PBEsol+DMFT at 600 K, paramagnetic predicts that Cu2SiO4 (space group I41/amd) (double counting: following, bands: pbesol, kelvin: 600) has a paramagnet's largest lasting local moment along one axis by DMFT of 0.90 μB and a largest instantaneous local moment along one axis by DMFT of 0.94 μB.